Simulation summary

| formula | space group | method | monolayer E_vac − E_VBM [eV] | electron affinity (EA) of a single layer [eV] | layer thickness z_max − z_min from atomic coordinates [Å] | layer-to-layer distance in the crystal [Å] | shortest interlayer contact [Å] |
|---|---|---|---|---|---|---|---|
| InHfF5 | No. 71 | r2SCAN+rVV10 | 8.08 | 3.43 | 2.64 | 4.29 | 2.67 |